DFT results

Task: estimate the r2SCAN+rVV10 result for BiThTe (No. 129).
Answer: net magnetic moment 0.00 μB per atom

Task: estimate the r²SCAN result for Ba$_{3}$SrSn$_{3}$Si (No. 31).
Answer: net magnetic moment 0.00 μB per atom

Q: What does rev-vdW-DF2 give for Cs$_{2}$AgAuBr$_{6}$ (No. 139)?
A: The net magnetic moment is 0.00 μB per atom.

Q: What does r²SCAN give for Re2OsC (P-3m1)?
A: The net magnetic moment is 0.00 μB per atom.

Q: What does r2SCANh give for Ba$_{2}$TaSbO$_{6}$ (No. 146)?
A: The net magnetic moment is 0.00 μB per atom.

Q: What does r²SCAN give for Mn$_{2}$Ga$_{2}$S$_{5}$ (No. 164)?
A: The net magnetic moment is 0.00 μB per atom.

Task: estimate the r²SCAN result for ScMgAu4 (P4/mmm).
Answer: net magnetic moment 0.00 μB per atom

Q: What does r2SCAN+rVV10 give for Pt3HgTl2 (P6/mmm)?
A: The net magnetic moment is 0.00 μB per atom.

Task: estimate the PBE result for CsSrBr$_{3}$ (No. 62).
Answer: net magnetic moment 0.00 μB per atom

Q: What does r²SCAN give for CaCN$_{2}$ (No. 140)?
A: The net magnetic moment is 0.00 μB per atom.

Q: What does r²SCAN give for ZnAlF$_{5}$ (No. 71)?
A: The net magnetic moment is 0.00 μB per atom.

Q: What does r2SCAN+rVV10 give for BiScTe3 (C2/m)?
A: The net magnetic moment is 0.00 μB per atom.